formula & space group & method & remark & result \\
\hline
trigonal AlBN$_2$ & No. 156 & MACE-MPA-0 (machine-learned potential) & - & unit-cell volume 33.14 Å³; number of atoms in the cell 4; volume per atom 8.286 Å³ \\
Ba2Si3O6(TeO3)2 & P213 & r2SCAN meta-GGA & - & volume of the conventional unit cell 1072 Å³; number of atoms in the cell 76 \\
orthorhombic MgRu$_4$Ga$_{12}$ & No. 38 & r2SCAN meta-GGA & - & conventional cell volume 570.5 Å³; number of atoms in the cell 34 \\
cubic LuPtN & No. 216 & r2SCAN+rVV10 & - & cell volume V 177.7 Å³; number of formula units Z 4 \\
Au2Cu2In3Sn & Pmm2 & r2SCAN meta-GGA & - & unit cell volume 156.2 Å³; number of formula units Z 1 \\
MgSn2Sb2 & Cmc21 & optB88-vdW & - & cell volume V 609.0 Å³; number of formula units Z 4 \\
trigonal CaSi$_3$F & No. 164 & r2SCAN meta-GGA & - & volume of the conventional unit cell (Z = 2) 188.5 Å³ \\
monoclinic Ca$_2$Ga$_3$Al & No. 8 & MACE-MPA-0 (machine-learned potential) & - & cell volume V 262.7 Å³; number of formula units Z 2; volume per atom 21.89 Å³ \\
SnGeO4 & I-4 & revPBE & - & cell volume 236.7 Å³; number of atoms in the cell 12 \\
tetragonal Ba$_3$Fe$_2$O$_6$ & No. 139 & r2SCAN+U & - & conventional cell volume 344.1 Å³; number of atoms in the cell 22; volume per atom 15.64 Å³ \\
trigonal Re$_2$S$_3$Se & No. 156 & PBE+D3(BJ) & - & unit-cell volume 103.5 Å³; number of formula units Z 1 \\
orthorhombic In$_2$ScSbSe$_3$Te$_3$ & No. 44 & PET-OMat-S (machine-learned potential) & - & unit-cell volume 588.8 Å³; number of formula units Z 2; volume per atom 29.44 Å³ \\
tetragonal Ta$_2$VMn & No. 123 & r2SCAN meta-GGA & - & volume of the conventional unit cell 59.68 Å³; number of atoms in the cell 4; volume per atom 14.92 Å³ \\
NaGaGeSe3S & P1 & HSE06 hybrid DFT & - & unit cell volume 191.7 Å³; number of atoms in the cell 7 \\
tetragonal CoNiCu & No. 107 & EAM (force field) & - & conventional cell volume 67.61 Å³; number of formula units Z 2; volume per atom 11.27 Å³ \\
PtAgCu & I4mm & HSE06 hybrid DFT & - & volume of the unit cell (Z = 2) 88.84 Å³; volume per atom 14.81 Å³ \\
tetragonal Rh$_4$Ni & No. 139 & r2SCAN+rVV10 & - & unit cell volume 129.7 Å³; number of formula units Z 2; volume per atom 12.97 Å³ \\
monoclinic C$_4$H$_{14}$Br$_4$N$_2$Sn & No. 14 & r2SCAN+rVV10 & - & conventional cell volume 624.5 Å³; number of formula units Z 2 \\
monoclinic NaLaCoWO$_6$ & No. 4 & r2SCAN+U & - & conventional cell volume (20 atoms) 242.2 Å³; volume per atom 12.11 Å³ \\
tetragonal InBiO$_2$ & No. 99 & DFT (PBEsol) & - & cell volume 71.51 Å³; number of formula units Z 1; volume per atom 17.88 Å³ \\
tetragonal BAlP$_2$ & No. 115 & PET-OMat-S (machine-learned potential) & - & unit cell volume (4 atoms) 64.17 Å³ \\
rhombohedral PbS$_2$ & No. 166 & r2SCAN+D3(BJ) & doubtful: it relaxed to a cell whose proportions differ from the given one's by over 8% & unit-cell volume (hexagonal axes, 27 atoms) 653.5 Å³ \\
monoclinic Lu$_2$Sn$_2$O$_7$ & No. 12 & r2SCAN meta-GGA & - & unit cell volume 340.5 Å³; number of formula units Z 2 \\
hexagonal KLa$_2$Te$_3$ & No. 194 & DFT (PBEsol) & - & unit cell volume (12 atoms) 428.8 Å³ \\
BaCaBi2O4I2 & Amm2 & DFT (PBEsol) & - & volume of the unit cell 455.0 Å³; number of formula units Z 2 \\
cubic KNbO$_3$ & No. 221 & SevenNet-0+D3(BJ) (machine-learned potential) & - & cell volume (Z = 1) 65.72 Å³; volume per atom 13.14 Å³ \\
rhombohedral WSi$_2$N$_4$ & No. 160 & r2SCAN+rVV10 & - & unit cell volume (hexagonal axes) 216.5 Å³; number of atoms in the cell 21 \\
orthorhombic K$_2$W$_2$O$_7$ & No. 64 & r2SCAN meta-GGA & - & cell volume V (88 atoms) 1520 Å³; volume per atom 17.27 Å³ \\
cubic BaHg & No. 221 & MACE-MPA-0 (machine-learned potential) & - & cell volume V 74.19 Å³; number of atoms in the cell 2 \\
tetragonal Ca$_{15}$Rh(O$_2$)$_{16}$ & No. 139 & r2SCAN meta-GGA & - & unit cell volume 1154 Å³; number of atoms in the cell 96 \\
monoclinic Nb$_3$Ta$_2$N$_5$ & No. 8 & MACE-MPA-0 (machine-learned potential) & - & conventional cell volume 218.4 Å³; number of formula units Z 2 \\
monoclinic HfVTe$_4$ & No. 10 & r2SCAN+rVV10 & - & unit cell volume 174.6 Å³; number of atoms in the cell 6 \\